crystal, theory, remark, result
"a-Al-Mg-O-N (cation ratio Al:Mg = 80:20, N/(N+O) = 0.09)", r²SCAN+rVV10, a learned potential made the glass, average Al Born effective charge Z* 2.65 e; average Mg Born effective charge Z* 2.01 e; average N Born effective charge Z* -2.11 e; average O Born effective charge Z* -1.86 e
a-Sn0.34Ga0.28Zn0.26Si0.12Ox, r²SCAN+rVV10, a learned potential made the glass, average Ga Born effective charge Z* 2.96 e; average O Born effective charge Z* -1.96 e; average Si Born effective charge Z* 3.30 e; average Sn Born effective charge Z* 3.93 e; average Zn Born effective charge Z* 2.19 e
"a-Hf-Al-Si-O-N (cation ratio Hf:Al:Si = 54:23:23, N/(N+O) = 0.5)", r²SCAN+rVV10, a learned potential made the glass, average Al Born effective charge Z* 2.89 e; average Hf Born effective charge Z* 4.69 e; average N Born effective charge Z* -2.83 e; average O Born effective charge Z* -2.41 e; average Si Born effective charge Z* 3.32 e
"a-Si0.551C0.449:H (11 at.% H, 2.428 g/cc)", r²SCAN+rVV10, a learned potential made the glass, average C Born effective charge Z* -2.67 e; average H Born effective charge Z* -0.59 e; average Si Born effective charge Z* 2.32 e